Compound  Space group  Case  Theory  E_form [eV]
ZrFe4P2  P42/mnm  neutral Fe-on-Zr antisite, 28-atom cell, from the pure elements  GGA-PBEsol  3.70